DFT results

formula, space group, method, unit cell volume (Z = 4) [Å³]
InCu₄Er, F-43m, PBEsol, 360.3